Calculations on MgBeAl2Si2N6 (Cm) with r2SCAN yield a cell volume (Z = 2) of 234.2 Å³ and a volume per atom of 9.760 Å³.
Calculations on cubic niobium metal (Nb) (#229) with SCAN yield a cell volume of 36.29 Å³, a number of atoms in the cell of 2 and a volume per atom of 18.15 Å³.
With OFR2, we obtain for tetragonal Sc₂Sb (#129) a cell volume of 136.5 Å³ and a number of atoms in the cell of 6.
With PBEsol, we obtain for tetragonal MgTi₂CSn (#123) a cell volume of 76.70 Å³, a number of formula units Z of 1 and a volume per atom of 15.34 Å³.